* Sn3Cd2O8 [C2/m, monoclinic]: DFT (PBEsol) unit cell volume 356.3 Å³, number of formula units Z 2
* In2Po5 [C2/m, monoclinic]: r²SCAN+D4 unit cell volume (14 atoms) 529.7 Å³
* Al4AuPt [P4/mmm, tetragonal]: optB88-vdW conventional cell volume (Z = 1) 108.4 Å³, volume per atom 18.07 Å³
* FeCo [P-6m2, hexagonal]: MEAM (force field) (remark: not the ground state) unit cell volume (Z = 1) 22.87 Å³
* Mg2AlCr3O8 [R-3m]: HSE06 hybrid DFT unit-cell volume (hexagonal axes) 423.4 Å³, number of atoms in the cell 42
* SnHg3Ca2 [R-3m, rhombohedral]: PBE+D3(BJ) volume of the unit cell (hexagonal axes) 466.5 Å³, number of atoms in the cell 18
* LiMgSn2Ta3WO16 [P-421m]: r2SCAN meta-GGA conventional cell volume (48 atoms) 553.9 Å³, volume per atom 11.54 Å³
* TiHfZn2N4 [P2/m, monoclinic]: DFT (PBEsol) cell volume 82.66 Å³, number of formula units Z 1
* PdPt7 [Fm-3m, cubic]: TM unit cell volume (32 atoms) 479.5 Å³
* MoNb2CN2 [P-6m2, hexagonal]: DFT (PBE) cell volume V 65.05 Å³, number of atoms in the cell 6
* ReCsF6 [R-3m, rhombohedral]: r2SCAN meta-GGA volume of the conventional unit cell (hexagonal axes, 24 atoms) 442.8 Å³
* Mo2CuCo5 [Amm2]: DFT (PBEsol) unit cell volume 180.9 Å³, number of atoms in the cell 16
* SnPdAs [P21/c, monoclinic]: r²SCAN+rVV10 unit cell volume (12 atoms) 242.3 Å³, volume per atom 20.19 Å³
* disilver telluride [P212121, orthorhombic]: r2SCAN meta-GGA volume of the unit cell (Z = 4) 279.7 Å³
* Fr2SnBi2 [Cccm]: r²SCAN+rVV10 unit cell volume (20 atoms) 943.0 Å³
* Nb9IrS20 [P-1, triclinic]: r²SCAN+rVV10 volume of the conventional unit cell (30 atoms) 589.5 Å³, volume per atom 19.65 Å³